According to HSE06, orthorhombic sodium tetrathiophosphate (space group Pmn21) has a conventional cell volume (Z = 2) of 415.4 Å³.
At the r²SCAN level, monoclinic InGa3As3Sb (space group Cm) shows a volume of the conventional unit cell (16 atoms) of 411.0 Å³.
At the PET-OMat-S (machine-learned potential) level, rhombohedral Pb2SSe (space group R-3m) shows a unit cell volume (hexagonal axes) of 342.2 Å³ and a number of atoms in the cell of 12.
According to WC, cubic cadmium monoxide (space group Fm-3m) has a unit cell volume of 104.3 Å³ and a number of formula units Z of 4.
At the PBE level, orthorhombic strontium dichloride (space group Pnnm) shows a unit cell volume of 205.4 Å³ and a number of atoms in the cell of 6.
According to PBE, tetragonal Ca2Zr3Ni5Sb5 (space group I-4m2) has a unit cell volume (30 atoms) of 606.3 Å³.
At the PBEsol+D3(BJ)+U level, orthorhombic CdZnSeTe (space group Pmm2) shows a conventional cell volume (4 atoms) of 106.5 Å³.
According to PBEsol, orthorhombic Cu3ZnAl2 (space group Imma) has a cell volume V (24 atoms) of 303.0 Å³.